Calculated properties

Compound	Symmetry	Method	Electron mass (in the ab plane) [m_e]	Electron mass (along c) [m_e]
rhombohedral cesium potassium thallium bromide (CsK2TlBr6)	R3, rhombohedral	r²SCAN+rVV10	1.8	1.7